- C5H6BiCl4N (Cc): r²SCAN+rVV10 gap slope with pressure -70.1 meV/GPa, calculated gap slope with log volume 0.94 eV, calculated least direct gap slope with log volume 0.92 eV, hydrostatic bulk modulus 13.4 GPa
- AlGa2Ir2FeTi3 (Amm2, No. 38): r²SCAN states at the Fermi level 0.29 per eV per atom
- Na2C3O2 (C2/c, No. 15): r²SCAN mean phonon frequency (Na) 172 cm-1, mean phonon frequency (C) 738 cm-1, mean phonon frequency (O) 478 cm-1
- MgSi3P2 (I-4m2), (110) surface: r²SCAN surface energy 0.99 J/m²
- Ca4Hf4O11 (Pm): r²SCAN elastic constant (C11) 263 GPa, elastic constant (C12) 76.6 GPa, elastic constant (C13) 113 GPa, elastic constant (C22) 232 GPa, elastic constant (C23) 79.8 GPa, elastic constant (C33) 313 GPa
- KBaBiUO7 (Imma), (001) surface: r²SCAN (remark: may be polar) surface energy 0.86 J/m²
- ordered Mg0.5Hg0.5O (C2/c, No. 15), hole transport: r²SCAN + SOC highest power factor over relaxation time (300 K) 18 ×10¹⁰ W/(m K² s), highest power factor over relaxation time (600 K) 44 ×10¹⁰ W/(m K² s), highest power factor over relaxation time (900 K) 62 ×10¹⁰ W/(m K² s)
- Al7Mg2Ba3 (C2/m, No. 12), neutral Mg vacancy, 36-atom host supercell: r²SCAN mean outward shift of the defect site's first shell of neighbours -0.065 Å, largest shift of a host atom 0.154 Å